At the r²SCAN level, SnAlZn₂Rh₄ (P4/mmm, #123) shows an electric field gradient V_zz at Sn of 0.75 ×10²¹ V/m² and a η_Q(Sn) of 0.00.